Computed values

compound; symmetry; system; measured; functional; result
Na3Ce3GeS8; R-3m; -; -; r²SCAN+rVV10; "energy above hull (E_hull) 104 meV per atom; atomisation energy per atom 4.67 eV/atom; DOS(EF) 1.00 per eV per atom; unenhanced Sommerfeld coefficient γ 35.6 mJ/(mol K²); crystal density 3.73 g/cc"
cobalt(II) telluride (CoTe); P4/nmm; -; "CoTe (B8, P63/mmc): density = 8.77 g/cm³; CoTe (NiAs type, P63/mmc): formation enthalpy = -37.6 kJ/mol (298 K)"; r²SCAN+rVV10; "energy above hull (E_hull) 149 meV per atom; atomisation energy per atom 3.74 eV/atom; DOS(EF) 0.68 per eV per atom; unenhanced Sommerfeld coefficient γ 3.22 mJ/(mol K²); crystal density 7.04 g/cc; ΔHf (incl. SOC) 0.012 eV/atom"
InAl4As3Sb2; Imm2; -; -; PET-OMAD-S (machine-learned potential); "min. optical phonon freq. at Γ (imag. as negative) 48.02 cm-1; average linear CTE at 300 K 3.126 10⁻⁶/K; Grüneisen constant γ at 300 K 0.370; Cp at 300 K 228.0 J/(mol K); S_298.15 334.8 J/(mol K)"
Ti2Ag3AuGa2; P4mm; -; -; PBEsol+DMFT; electronic specific-heat coefficient γ 25.936 mJ/(mol K²)
GdCo2Ge2; I4/mmm; on the lattice of NpCo2Ge2; -; PBEsol+DMFT; electronic specific-heat coefficient γ 8.925 mJ/(mol K²)
FeTa2S6; Cm; -; -; r²SCAN+rVV10; "phonon contribution to the entropy (T = 50 K) 16.2 J/(mol K); phonon contribution to the entropy (T = 100 K) 54.9 J/(mol K); phonon contribution to the entropy (T = 200 K) 142.2 J/(mol K); phonon contribution to the entropy (T = 298 K) 213.3 J/(mol K); phonon contribution to the entropy (T = 600 K) 358.2 J/(mol K); phonon contribution to the entropy (T = 1000 K) 469.8 J/(mol K)"
Nb4RuPt3; Pmmm; -; -; r²SCAN; "energy above hull (E_hull) 13 meV per atom; atomisation energy per atom 6.73 eV/atom; DOS(EF) 0.72 per eV per atom; unenhanced Sommerfeld coefficient γ 13.52 mJ/(mol K²); crystal density 13.7 g/cc; ΔHf (incl. SOC) -0.594 eV/atom"
YNiCuSn; F-43m; -; -; r²SCAN; "energy above hull (E_hull) 122 meV per atom; atomisation energy per atom 4.39 eV/atom; DOS(EF) 0.39 per eV per atom; unenhanced Sommerfeld coefficient γ 3.68 mJ/(mol K²); crystal density 7.94 g/cc; ΔHf (incl. SOC) -0.409 eV/atom"
SrHfRh; P4/nmm; -; -; r²SCAN; "energy above hull (E_hull) 123 meV per atom; atomisation energy per atom 5.04 eV/atom; DOS(EF) 0.87 per eV per atom; unenhanced Sommerfeld coefficient γ 6.18 mJ/(mol K²); crystal density 7.42 g/cc; ΔHf (incl. SOC) -0.510 eV/atom"
RbVF3; Pm-3m; -; -; r²SCAN+U; "constant-volume heat capacity (Cv, 50 K) 27.0 J/(mol K); constant-volume heat capacity (Cv, 100 K) 64.0 J/(mol K); constant-volume heat capacity (Cv, 200 K) 98.0 J/(mol K); constant-volume heat capacity (Cv, 298 K) 110.5 J/(mol K); constant-volume heat capacity (Cv, 600 K) 121.0 J/(mol K); constant-volume heat capacity (Cv, 1000 K) 123.5 J/(mol K)"
Ba2Pd(PO4)2; C2/m; -; -; r²SCAN; "constant-volume heat capacity (Cv, 50 K) 53 J/(mol K); constant-volume heat capacity (Cv, 100 K) 114 J/(mol K); constant-volume heat capacity (Cv, 200 K) 185 J/(mol K); constant-volume heat capacity (Cv, 298 K) 226 J/(mol K); constant-volume heat capacity (Cv, 600 K) 286 J/(mol K); constant-volume heat capacity (Cv, 1000 K) 309 J/(mol K)"
Ba3La3MgSe8; R-3m; -; -; r²SCAN+rVV10; "energy above hull (E_hull) 91 meV per atom; atomisation energy per atom 5.02 eV/atom; DOS(EF) 0.26 per eV per atom; unenhanced Sommerfeld coefficient γ 9.2 mJ/(mol K²); crystal density 5.04 g/cc"
Cd2TeSe; R3m; -; -; r²SCAN+rVV10; "constant-volume heat capacity (Cv, 50 K) 48.8 J/(mol K); constant-volume heat capacity (Cv, 100 K) 78.4 J/(mol K); constant-volume heat capacity (Cv, 200 K) 93.6 J/(mol K); constant-volume heat capacity (Cv, 298 K) 96.8 J/(mol K); constant-volume heat capacity (Cv, 600 K) 99.2 J/(mol K); constant-volume heat capacity (Cv, 1000 K) 99.6 J/(mol K)"
Mn2C; Pnnm; -; -; r²SCAN; "energy above hull (E_hull) 0.0 meV per atom; atomisation energy per atom 4.77 eV/atom; DOS(EF) 0.45 per eV per atom; unenhanced Sommerfeld coefficient γ 3.18 mJ/(mol K²); crystal density 6.39 g/cc"
TiAl3-type NbGa3; -; +0.8% uniaxial strain along [001]; -; PBEsol+DMFT; electronic specific-heat coefficient γ 1.856 mJ/(mol K²)
Co7Sn; Fm-3m; -; -; PBEsol+DMFT; electronic specific-heat coefficient γ 120.96 mJ/(mol K²)
TiTa3Zr2N6; R32; -; -; PBEsol+DMFT; electronic specific-heat coefficient γ 11.70 mJ/(mol K²)
KNiFe2Cl8; C2/m; -; -; r²SCAN+U+rVV10; "energy above hull (E_hull) 95 meV per atom; DOS(EF) 0.62 per eV per atom; unenhanced Sommerfeld coefficient γ 17.4 mJ/(mol K²); crystal density 2.72 g/cc"
Ti4CrS4; I4/m; -; -; PBEsol+DMFT; electronic specific-heat coefficient γ 12.465 mJ/(mol K²)
CoPtAl6; R3m; on the lattice of CoNiAl6; -; PBEsol+DMFT; electronic specific-heat coefficient γ 14.680 mJ/(mol K²)
CaAuAl6; P4/mmm; -; -; r²SCAN; "energy above hull (E_hull) 18 meV per atom; atomisation energy per atom 3.70 eV/atom; DOS(EF) 0.15 per eV per atom; unenhanced Sommerfeld coefficient γ 2.88 mJ/(mol K²); crystal density 4.19 g/cc; ΔHf (incl. SOC) -0.338 eV/atom"
Ga3AlSb4; P-43m; -; -; r²SCAN+rVV10; "constant-volume heat capacity (Cv, 50 K) 69.6 J/(mol K); constant-volume heat capacity (Cv, 100 K) 129.6 J/(mol K); constant-volume heat capacity (Cv, 200 K) 175.2 J/(mol K); constant-volume heat capacity (Cv, 298 K) 187.2 J/(mol K); constant-volume heat capacity (Cv, 600 K) 196.8 J/(mol K); constant-volume heat capacity (Cv, 1000 K) 198.4 J/(mol K)"
K2ScRuO6; Amm2; -; -; PBEsol+DMFT; electronic specific-heat coefficient γ 42.48 mJ/(mol K²)
TiCoGe; P-62m; at 5 GPa; -; PBEsol+DMFT; electronic specific-heat coefficient γ 8.178 mJ/(mol K²)